DFT results

r2SCAN+U+rVV10 gives monoclinic VAsO4F in P2/c, no. 13 (remark: the magnetic order is undecided) a magnetic moment of 1.00 μB per formula unit. DFT (r2SCAN) gives orthorhombic PaWB2 in Pnma, no. 62 a total spin moment of 0.00 μB per formula unit. DFT (PBE) gives tetragonal SrMnGe in P4/nmm, no. 129 a total spin moment per formula unit of 0.00 μB. DFT (r2SCAN) gives rhombohedral Mg2NiTi5N8 in R-3m, no. 166 a total spin moment of 0.00 μB per formula unit. r2SCANh predicts that orthorhombic Na2TiO3 in Cmc2_1, no. 36 has a total magnetic moment of 0.00 μB per formula unit. DFT (r2SCAN) gives Rb2Mg3Mo6O16 in P63/mmc a magnetic moment of 0.00 μB per formula unit. r2SCAN+rVV10 gives orthorhombic Rb13Ag2P5 in Cmcm, no. 63 a total magnetic moment of 0.00 μB per formula unit. DFT (PBEsol) gives rhombohedral MgCdCu2O4 in R3m, no. 160 (remark: another spin order may be lower) a total magnetic moment per formula unit of 1.10 μB. DFT (r2SCAN) gives tetragonal Na5As3 in P4/mmm, no. 123 a net moment per formula unit of 0.00 μB. DFT (r2SCAN) gives tetragonal AgScS2 in I4_1/amd, no. 141 a total spin moment per formula unit of 0.00 μB. DFT (r2SCAN) gives tetragonal Ti4NbIn3 in P4/mmm, no. 123 a total magnetic moment per formula unit of 0.00 μB. r2SCAN+SOC gives TiMnRh2 in P4/mmm (remark: not the ground state) a magnetic moment per formula unit of 4.71 μB. DFT (r2SCAN) predicts that MnNi5 in Cmmm has a magnetic moment per formula unit of 6.85 μB. DFT (r2SCAN) gives tetragonal KLaTiO4 in P4/nmm, no. 129 a total magnetic moment of 0.00 μB per formula unit. DFT (r2SCAN) predicts that orthorhombic CaPdTl2 in Cmcm, no. 63 has a magnetic moment per formula unit of 0.00 μB. r2SCAN+rVV10 predicts that CoCr2Se4 in C2/m has a M_tot per f.u. of 0.00 μB.